Computed values

At the r2SCAN level, LaZrSbO6 (No. 149) shows a maximum electromechanical coupling coefficient k_t² of 0.1 %, a largest d_33 over all crystal orientations of 2.2 pC/N, an e_33,max of 0.20 C/m2, a largest thin-film transverse piezoelectric coefficient e31,f of 0.40 C/m2, a highest longitudinal piezoelectric g constant of 13.6 mV m/N and a maximum piezoelectric energy-harvesting FOM (e31,f)²/(ε_0ε_r) of 1.0 GPa.
According to r2SCAN, Zn16Zr15TiN32 (No. 1) has a maximum electromechanical coupling coefficient k_t² of 39.0 %, a largest d_33 over all crystal orientations of 199.4 pC/N, an e_33,max of 3.49 C/m2, a largest thin-film transverse piezoelectric coefficient e31,f of 5.45 C/m2, a highest longitudinal piezoelectric g constant of 215.8 mV m/N and a maximum piezoelectric energy-harvesting FOM (e31,f)²/(ε_0ε_r) of 73.7 GPa.